Calculated properties

Formula; Symmetry; Method; Result
Pd(BF4)F; C2/c; r2SCAN+rVV10; "occupation n_4d per Pd atom 8.4; VBM-referenced center of mass of the occupied Pd 4d partial DOS -1.30 eV; occupation n_2p per B atom 0.8; VBM-referenced center of mass of the occupied B 2p partial DOS -7.13 eV; occupation n_2p per F atom 5.5; VBM-referenced center of mass of the occupied F 2p partial DOS -4.97 eV"
C₃H₅CuIN₃S; P2₁/c; r2SCAN+rVV10; "occupation n_3d per Cu atom 9.8; VBM-referenced center of mass of the occupied Cu 3d partial DOS -1.28 eV; occupation n_2p per C atom 2.4; VBM-referenced center of mass of the occupied C 2p partial DOS -6.82 eV; occupation n_2p per N atom 3.0; VBM-referenced center of mass of the occupied N 2p partial DOS -6.57 eV"
La₃RuC₄; C2/m; r²SCAN; "occupation n_2p per C atom 3.0; occupied C 2p band center relative to the Fermi level -4.68 eV"
CsTl2AcBr6; R3; r2SCAN+rVV10; "occupation n_5p per Cs atom 6.0; VBM-referenced center of mass of the occupied Cs 5p partial DOS -7.05 eV; occupation n_6s per Tl atom 2.0; VBM-referenced center of mass of the occupied Tl 6s partial DOS -3.32 eV; occupation n_6p per Tl atom 0.8; occupation n_6d per Ac atom 1.6"
Ba2CaIn2P4; C2/m; r2SCAN+rVV10; "occupation n_5p per Ba atom 6.0; VBM-referenced center of mass of the occupied Ba 5p partial DOS -13.50 eV; occupation n_5s per In atom 1.0; VBM-referenced center of mass of the occupied In 5s partial DOS -6.58 eV; occupation n_5p per In atom 1.9; occupation n_3p per P atom 4.4"
Cs2Sn2O3; Pnma; r2SCAN+rVV10; "occupation n_2p per O atom 5.1; VBM-referenced center of mass of the occupied O 2p partial DOS -2.60 eV"
C₂₄H₂₆Cl₂CoN₄O₁₆; P1̄; r2SCAN+rVV10; "occupation n_2p per C atom 2.6; VBM-referenced center of mass of the occupied C 2p partial DOS -5.73 eV; occupation n_2p per O atom 4.6; VBM-referenced center of mass of the occupied O 2p partial DOS -4.87 eV; occupation n_3p per Cl atom 1.4; VBM-referenced center of mass of the occupied Cl 3p partial DOS -9.27 eV"
Bi₃SiS₆; Cmc2₁; r2SCAN+rVV10; "occupation n_6s per Bi atom 2.0; occupied Bi 6s band center relative to the Fermi level -11.66 eV; occupation n_6p per Bi atom 2.2; occupation n_3p per Si atom 2.2; occupation n_3p per S atom 4.6; occupied S 3p band center relative to the Fermi level -4.24 eV"
CuAuAl₂Se₄; I4̄2m; r²SCAN; "occupation n_3d per Cu atom 9.8; VBM-referenced center of mass of the occupied Cu 3d partial DOS -1.71 eV; occupation n_5d per Au atom 9.7; VBM-referenced center of mass of the occupied Au 5d partial DOS -3.42 eV; occupation n_3p per Al atom 1.6; occupation n_4p per Se atom 4.7"
ScTiAs; I4/mmm; r²SCAN; "occupation n_3d per Sc atom 2.0; occupied Sc 3d band center relative to the Fermi level -1.82 eV; occupation n_3d per Ti atom 3.0; occupied Ti 3d band center relative to the Fermi level -1.55 eV; occupation n_4s per As atom 1.5; occupied As 4s band center relative to the Fermi level -11.72 eV"
NiV₂(PO₄)₃; P1̄; r2SCAN+U; "occupation n_3d per Ni atom 8.2; VBM-referenced center of mass of the occupied Ni 3d partial DOS -4.65 eV; occupation n_3d per V atom 3.0; VBM-referenced center of mass of the occupied V 3d partial DOS -3.57 eV; occupation n_3p per P atom 1.0; VBM-referenced center of mass of the occupied P 3p partial DOS -7.08 eV"
CoTh₂Br₂; C2/m; r2SCAN+rVV10; "occupation n_3d per Co atom 7.9; occupied Co 3d band center relative to the Fermi level -2.07 eV; occupation n_6d per Th atom 2.7; occupied Th 6d band center relative to the Fermi level -2.50 eV; occupation n_5f per Th atom 0.5; occupied Th 5f band center relative to the Fermi level -1.98 eV"
Y₆MnSn₂; P6̄2m; r²SCAN; "occupation n_5p per Sn atom 3.3; occupied Sn 5p band center relative to the Fermi level -1.85 eV"
Ca₃La₂Pd₂; C2/m; r²SCAN; "occupation n_5d per La atom 2.4; occupied La 5d band center relative to the Fermi level -1.40 eV; occupation n_4f per La atom 0.1; occupied La 4f band center relative to the Fermi level -1.99 eV; occupation n_4d per Pd atom 9.4; occupied Pd 4d band center relative to the Fermi level -3.34 eV"
Hf₄Fe₃Pd; Pmmm; r²SCAN; "occupation n_5d per Hf atom 3.1; occupied Hf 5d band center relative to the Fermi level -2.36 eV; occupation n_3d per Fe atom 6.9; occupied Fe 3d band center relative to the Fermi level -1.60 eV; occupation n_4d per Pd atom 9.1; occupied Pd 4d band center relative to the Fermi level -4.32 eV"
Y₃Rh₂PtIn₃; P6̄2m; r²SCAN; "occupation n_4d per Y atom 2.0; occupied Y 4d band center relative to the Fermi level -2.36 eV; occupation n_4d per Rh atom 8.5; occupied Rh 4d band center relative to the Fermi level -2.23 eV; occupation n_5d per Pt atom 9.0; occupied Pt 5d band center relative to the Fermi level -3.51 eV"
C₁₃H₁₈BrNO; P2₁; r2SCAN+rVV10; "occupation n_2p per C atom 2.9; VBM-referenced center of mass of the occupied C 2p partial DOS -4.68 eV; occupation n_1s per H atom 0.7; VBM-referenced center of mass of the occupied H 1s partial DOS -5.17 eV; occupation n_2p per O atom 4.8; VBM-referenced center of mass of the occupied O 2p partial DOS -3.19 eV"
RbCaBi; P4/nmm; r2SCAN+rVV10; "occupation n_4p per Rb atom 6.0; VBM-referenced center of mass of the occupied Rb 4p partial DOS -11.70 eV; occupation n_6s per Bi atom 1.8; VBM-referenced center of mass of the occupied Bi 6s partial DOS -9.16 eV; occupation n_6p per Bi atom 4.9; VBM-referenced center of mass of the occupied Bi 6p partial DOS -0.55 eV"
Sr₂Au₄Ge₃As; P4̄m2; r²SCAN; "occupation n_5d per Au atom 9.6; occupied Au 5d band center relative to the Fermi level -5.07 eV; occupation n_4s per Ge atom 1.7; occupied Ge 4s band center relative to the Fermi level -8.54 eV; occupation n_4p per Ge atom 3.2; occupied Ge 4p band center relative to the Fermi level -3.20 eV"
PbUCl₆; P3̄1c; r2SCAN+U; "occupation n_6s per Pb atom 2.0; VBM-referenced center of mass of the occupied Pb 6s partial DOS -6.62 eV; occupation n_6p per Pb atom 1.1; occupation n_6d per U atom 2.1; occupation n_5f per U atom 2.7; VBM-referenced center of mass of the occupied U 5f partial DOS -0.81 eV"
Sc₄RuPd₂Sn; R3̄m; r²SCAN; "occupation n_3d per Sc atom 1.8; occupied Sc 3d band center relative to the Fermi level -2.26 eV; occupation n_4d per Ru atom 7.6; occupied Ru 4d band center relative to the Fermi level -2.09 eV; occupation n_4d per Pd atom 9.3; occupied Pd 4d band center relative to the Fermi level -3.53 eV"
TiCoGe; P6̄2m; r²SCAN; "occupation n_4p per Ge atom 3.3; occupied Ge 4p band center relative to the Fermi level -3.68 eV"
Ga₃Ge; I4/mmm; r²SCAN; "occupation n_4p per Ge atom 2.4; occupied Ge 4p band center relative to the Fermi level -3.69 eV"
C₇H₇NS₅; P2₁/c; r2SCAN+rVV10; "occupation n_3p per S atom 3.8; VBM-referenced center of mass of the occupied S 3p partial DOS -3.41 eV"
KCeVS₄; P2₁/m; r2SCAN+rVV10; "occupation n_3p per K atom 6.0; occupied K 3p band center relative to the Fermi level -14.19 eV; occupation n_5d per Ce atom 1.8; occupation n_4f per Ce atom 1.2; occupied Ce 4f band center relative to the Fermi level -0.53 eV; occupation n_3d per V atom 3.7"
Ta₂P₃Se₈; Pbam; r2SCAN+rVV10; "occupation n_5d per Ta atom 3.8; occupation n_3p per P atom 3.1; occupation n_4p per Se atom 4.2; occupied Se 4p band center relative to the Fermi level -3.35 eV"
La2NiPdGe2; P-6m2; r²SCAN; "occupation n_5d per La atom 2.0; occupied La 5d band center relative to the Fermi level -2.17 eV; occupation n_4f per La atom 0.2; occupied La 4f band center relative to the Fermi level -1.35 eV; occupation n_3d per Ni atom 8.9; occupied Ni 3d band center relative to the Fermi level -1.52 eV"
Zr₂Te₄O₁₁Br₂; P1̄; r2SCAN+rVV10; "occupation n_4p per Br atom 5.6; VBM-referenced center of mass of the occupied Br 4p partial DOS -1.05 eV; occupation n_2p per O atom 5.0; VBM-referenced center of mass of the occupied O 2p partial DOS -3.02 eV"
Ti₂VAuC; P4/mmm; r²SCAN; "occupation n_2p per C atom 3.5; occupied C 2p band center relative to the Fermi level -3.78 eV"
MgMn₂Au₈; C2/m; r²SCAN; "occupation n_3d per Mn atom 5.5; occupied Mn 3d band center relative to the Fermi level -3.62 eV; occupation n_5d per Au atom 9.8; occupied Au 5d band center relative to the Fermi level -4.76 eV"
DyBi₂O₄I; P4/mmm; r²SCAN; "occupation n_2p per O atom 5.0; VBM-referenced center of mass of the occupied O 2p partial DOS -2.75 eV; occupation n_5p per I atom 5.5; VBM-referenced center of mass of the occupied I 5p partial DOS -1.50 eV"
Y₂ScAg₆; C2/m; r²SCAN; "occupation n_4d per Y atom 2.3; occupied Y 4d band center relative to the Fermi level -2.12 eV; occupation n_3d per Sc atom 1.8; occupied Sc 3d band center relative to the Fermi level -1.86 eV; occupation n_4d per Ag atom 9.8; occupied Ag 4d band center relative to the Fermi level -5.17 eV"